Simulation summary

Au₂Li (Fd3̄m); PET-MAD-S 1.6 (machine-learned potential); formation energy from the elements: -0.3 eV per atom
NaSi₃BO₈ (P1̄); r²SCANh; formation energy from the elements: -2.9 eV per atom
InAl₅Ni₂Co₄ (I4/mmm); PBEsol; formation energy from the elements: -0.5 eV per atom
PdIrMg₄La₂ (Amm2); r2SCAN; formation energy from the elements: -0.5 eV per atom
SnGa₅ (Immm); r2SCAN; formation energy from the elements: 0.1 eV per atom
CuBa₂F₆ (C2/m); r²SCAN+U; formation energy from the elements: -3.4 eV per atom
Zn₂Ag₃Ca (Cmcm); r2SCAN; formation energy from the elements: -0.2 eV per atom
cobalt digermanide (CoGe₂) (I4/mcm); SevenNet-l3i5 (machine-learned potential); formation energy from the elements: -0.2 eV per atom
TaPt3 (Pmmn); r2SCAN; formation energy from the elements: -0.8 eV per atom
Zr₃SeTe₅ (P3m1); r²SCAN+rVV10 (remark: doubtful: it includes the strain energy of another functional's geometry); formation energy from the elements: -1.1 eV per atom
W₃Ni₂Cl₁₄ (P1̄); r²SCAN+U+rVV10; formation energy from the elements: -1.0 eV per atom
Au₂PtMg₃La₃ (P6̄2m); r2SCAN; formation energy from the elements: -0.8 eV per atom
TlLa5Se8 (I-4); r²SCAN+rVV10; formation energy from the elements: -2.2 eV per atom
Zn2ZrGeN4 (Cc); r2SCAN; formation energy from the elements: -0.7 eV per atom
Ga₂Au₂Y (I4/mmm); r2SCAN; formation energy from the elements: -0.6 eV per atom
Mg₃Ca₄H₁₄ (P6̄2m); r2SCAN; formation energy from the elements: -0.5 eV per atom
HgLuRbTe₃ (Cmcm); r²SCAN+rVV10; formation energy from the elements: -1.1 eV per atom
Pt₂PTe₃ (P3̄m1); PBEsol; formation energy from the elements: -0.3 eV per atom
Hg₃Te₂I₂ (C2/c); r²SCAN+rVV10; formation energy from the elements: -0.3 eV per atom
Zr₂ScB₄C (P6₃/mmc); r2SCAN; formation energy from the elements: -1.0 eV per atom
bismuth(III) oxide (Bi₂O₃) (P4₂/n); r2SCAN; formation energy from the elements: -1.3 eV per atom [measured: Bi2O3 (α, P21/c): formation enthalpy = -571 kJ/mol (298 K)]
CuAgCoTi (F4̄3m); LDA (remark: doubtful: it includes the strain energy of another functional's geometry); formation energy from the elements: 0.1 eV per atom
Co2Ge2Si (P-3m1); LDA; formation energy from the elements: -0.2 eV per atom
Nb₂LaNaO₇ (I4̄m2); r2SCAN; formation energy from the elements: -3.1 eV per atom
Pd₅Ba (F4̄3m); r2SCAN; formation energy from the elements: -0.2 eV per atom
CaBa₂SeO₆ (Fm3̄m); MACE-MPA-0+D3(BJ) (machine-learned potential); formation energy from the elements: -2.4 eV per atom
ReHfSi (P6̄2m); r2SCAN; formation energy from the elements: -0.8 eV per atom
Al3In2P3Sb2 (Imm2); PBEsol; formation energy from the elements: -0.2 eV per atom
Pb₂GeSi₉ (P3m1); SCAN; formation energy from the elements: 0.2 eV per atom
Sn2InTe4 (P2/m); r²SCAN+SOC (remark: doubtful: it includes the strain energy of another functional's geometry); formation energy from the elements: -0.2 eV per atom
Mn₃Ca₂O₈ (C2/m); r2SCAN; formation energy from the elements: -2.5 eV per atom
Pa₂BaN₄ (Fd3̄m); r2SCAN; formation energy from the elements: -1.7 eV per atom